Computed values

| Crystal | Symmetry | System | Theory | Remark | Result |
|---|---|---|---|---|---|
| CdAgZn | No. 187 | - | vdW-DF3-opt2 | - | electronic density of states near the Fermi level (within about 0.2 eV) 0.247 states/eV per atom; Fermi-surface average of v$_{F}$ 11.36 10⁵ m/s |
| AgPd2Zn | Fm-3m | started as Fm-3m | HSE06 | - | electronic density of states near the Fermi level (within about 0.2 eV) 0.136 states/eV per atom; G$_{H}$ 30.99 GPa; VRH Young's modulus 86.29 GPa; c$_{11}$ 149.0 GPa; c$_{12}$ 125.9 GPa; c$_{44}$ 58.44 GPa |
| Ca2N2F | C2/c | - | r2SCAN-L | - | electronic density of states near the Fermi level (within about 0.2 eV) 0.288 states/eV per atom |
| PrNiSi2 | Amm2 | - | r²SCAN | doubtful: the run may have ended in a false, metastable or unconverged electronic or spin state | electronic density of states near the Fermi level (within about 0.2 eV) 1.199 states/eV per atom; Fermi-surface average of v$_{F}$ 1.565 10⁵ m/s; spin polarization near the Fermi level 62.23 % |
| Hf$_{2}$TaCN$_{2}$ | No. 107 | - | HSE06 | - | electronic density of states near the Fermi level (within about 0.2 eV) 0.231 states/eV per atom |
| Zn$_{3}$Al | No. 166 | at the lattice parameters of Au$_{3}$Al | r²SCAN | doubtful | electronic density of states near the Fermi level (within about 0.2 eV) 0.324 states/eV per atom; Fermi-surface average of v$_{F}$ 10.89 10⁵ m/s |
| AgIn$_{2}$ | No. 129 | - | HSE06 | - | electronic density of states near the Fermi level (within about 0.2 eV) 0.336 states/eV per atom |
| LiLaSn$_{2}$ | No. 63 | - | HSE06 | - | electronic density of states near the Fermi level (within about 0.2 eV) 0.240 states/eV per atom |